Task: estimate the DFT (r2SCAN) result for Au3AsSe3 (R3c, no. 161).
Answer: conventional cell volume (hexagonal axes) 1020 Å³ and number of formula units Z 6

Q: What does DFT (r2SCAN) give for Ag2Cu7Al3 (Imm2, no. 44)?
A: The unit cell volume is 314.3 Å³ and the number of formula units Z is 2.

Q: What does PET-OMat-S (machine-learned potential) give for BeCdSSe (P3m1, no. 156)?
A: The cell volume V (Z = 1) is 85.99 Å³.

Task: estimate the r²SCAN+rVV10 result for Tl3InMo2O8 (P1, no. 1).
Answer: unit cell volume 260.5 Å³ and number of atoms in the cell 14

Q: What does SevenNet-0 (machine-learned potential) give for Au4Sn2BiSb (I-4m2, no. 119)?
A: The unit cell volume is 400.1 Å³ and the number of formula units Z is 2.

Q: What does r²SCAN+rVV10 give for SiSn (Imm2)?
A: The cell volume is 226.6 Å³ and the number of formula units Z is 4.

Task: estimate the DFT (r2SCAN) result for Cd3NiAu2 (P4/mmm, no. 123).
Answer: cell volume V (Z = 1) 104.8 Å³

Q: What does SevenNet-l3i5+D3(BJ) (machine-learned potential) give for ZrOHBr (R3m, no. 160) (remark: doubtful: it relaxed to a cell whose proportions differ from the given one's by over 8%)?
A: The conventional cell volume (hexagonal axes) is 175.0 Å³ and the number of formula units Z is 3.

Task: estimate the MACE-MPA-0 (machine-learned potential) result for Li4H3O3Cl (P2_1/m, no. 11).
Answer: conventional cell volume (Z = 2) 266.8 Å³ and volume per atom 12.13 Å³

Q: What does DFT (r2SCAN) give for Mg2Rh5GeP2 (P4/mbm, no. 127)?
A: The conventional cell volume (Z = 2) is 287.8 Å³.

Task: estimate the DFT-PBE result for SnSi5GeC5 (Cm, no. 8).
Answer: unit-cell volume 309.8 Å³ and number of atoms in the cell 24

Task: estimate the optB88-vdW result for Ni2PtPd (P4/mmm, no. 123).
Answer: conventional cell volume 53.18 Å³ and number of atoms in the cell 4

Task: estimate the HSE06+D3 result for Heusler Ni2HfAl.
Answer: unit-cell volume (16 atoms) 212.6 Å³

Task: estimate the hybrid DFT (HSE06) result for Sr3SnGe2F18 (R32, no. 155).
Answer: cell volume (hexagonal axes, Z = 3) 1158 Å³

Task: estimate the DFT-PBEsol result for LaHgHfSb3 (P2_1/m, no. 11).
Answer: volume of the conventional unit cell 313.3 Å³ and number of formula units Z 2

Q: What does DFT-PBE give for Na3Y3I4Br8 (P2/m, no. 10)?
A: The unit cell volume (Z = 1) is 885.8 Å³.

Task: estimate the DFT (r2SCAN) result for PtCd7 (Fm-3m).
Answer: unit-cell volume 633.2 Å³ and number of atoms in the cell 32

Q: What does DFT-PBEsol give for CsRbAg6Se4 (Cm, no. 8)?
A: The cell volume V is 587.9 Å³ and the number of atoms in the cell is 24.

Q: What does MACE-MPA-0 (machine-learned potential) give for NaCaHfNbO6 (F-43m)?
A: The volume of the unit cell is 534.6 Å³ and the number of formula units Z is 4.

Task: estimate the DFT-PBEsol result for TiCo (Pnma, no. 62).
Answer: cell volume (8 atoms) 102.2 Å³

Task: estimate the DFT-PBEsol result for Pb2Ti2P3F3 (Pmmm, no. 47).
Answer: unit cell volume 173.4 Å³, number of formula units Z 1 and volume per atom 17.34 Å³

Q: What does MACE-MPA-0 (machine-learned potential) give for ZrTi5S8 (Cmmm, no. 65)?
A: The unit cell volume is 471.9 Å³ and the number of formula units Z is 2.

Q: What does DFT-PBEsol give for MgCdS2 (I-42d, no. 122)?
A: The cell volume is 378.0 Å³ and the number of formula units Z is 4.

Task: estimate the DFT-PBEsol result for BaTa2O6 (C2/m, no. 12).
Answer: unit-cell volume 279.5 Å³ and number of atoms in the cell 18

Q: What does DFT (r2SCAN) give for Ba2CoIrGa6 (R-3m)?
A: The unit cell volume (hexagonal axes) is 641.4 Å³ and the number of atoms in the cell is 30.

Task: estimate the DFT (r2SCAN) result for LiPt2Cd5 (R-3m, no. 166).
Answer: unit-cell volume (hexagonal axes) 427.9 Å³ and number of atoms in the cell 24

Q: What does DFT (r2SCAN) give for hemimorphite (H2Zn2SiO5)?
A: The unit cell volume is 460.1 Å³, the number of formula units Z is 4 and the volume per atom is 11.50 Å³.

Task: estimate the MACE-MPA-0+D3(BJ) (machine-learned potential) result for MgIn2Se4 (R-3m, no. 166).
Answer: cell volume (hexagonal axes, Z = 3) 572.5 Å³ and volume per atom 27.26 Å³

Task: estimate the DFT (r2SCAN) result for GdCu4Au (F-43m, no. 216).
Answer: conventional cell volume (Z = 4) 357.4 Å³

Q: What does PBE+D3(BJ) give for ZrSSe (P3m1, no. 156)?
A: The cell volume V (Z = 1) is 69.29 Å³.

Task: estimate the r²SCAN+rVV10 result for La5IrSe4 (I4/mmm, no. 139).
Answer: volume of the unit cell (Z = 2) 558.6 Å³ and volume per atom 27.93 Å³

Q: What does r²SCAN+D3(BJ) give for Bi2SbGaS6 (R3m, no. 160)?
A: The volume of the conventional unit cell (hexagonal axes, 30 atoms) is 711.0 Å³.